Computed values

Compound & Symmetry & Method & Result \\
\hline
Ga2Ir2BaB & P4/mmm & r2SCAN & average partial charge on barium by Bader partitioning 1.21 e; average partial charge on iridium by Bader partitioning -0.76 e; average partial charge on gallium by Bader partitioning 0.15 e; average partial charge on boron by Bader partitioning 0.01 e \\
SrMg8Ir4 & I4/mmm & r2SCAN & average partial charge on strontium by Bader partitioning 1.28 e; average partial charge on magnesium by Bader partitioning 1.42 e; average partial charge on iridium by Bader partitioning -3.17 e \\
Ga2Zn2ScTh & P-3m1 & r2SCAN & average partial charge on thorium by Bader partitioning 1.49 e; average partial charge on scandium by Bader partitioning 1.47 e; average partial charge on zinc by Bader partitioning -0.54 e; average partial charge on gallium by Bader partitioning -0.94 e \\
Ir3ZrY2 & P-3m1 & r2SCAN & average partial charge on yttrium by Bader partitioning 1.69 e; average partial charge on zirconium by Bader partitioning 1.76 e; average partial charge on iridium by Bader partitioning -1.71 e \\
C11H15N3O7 & P-1 & r2SCAN+rVV10 & average partial charge on carbon by Bader partitioning 0.34 e; average partial charge on hydrogen by Bader partitioning 0.16 e; average partial charge on oxygen by Bader partitioning -0.81 e; average partial charge on nitrogen by Bader partitioning -0.15 e \\
VTe4 & P4/nbm & r2SCAN+rVV10 & average partial charge on vanadium by Bader partitioning 1.15 e; average partial charge on tellurium by Bader partitioning -0.29 e \\
Al2PtZr & Cmcm & r2SCAN & average partial charge on zirconium by Bader partitioning 1.50 e; average partial charge on platinum by Bader partitioning -3.85 e; average partial charge on aluminum by Bader partitioning 1.17 e \\
ZnCu2B2O6 & P21/c & r2SCAN+U & average partial charge on copper by Bader partitioning 1.23 e; average partial charge on zinc by Bader partitioning 1.41 e; average partial charge on boron by Bader partitioning 2.42 e; average partial charge on oxygen by Bader partitioning -1.45 e \\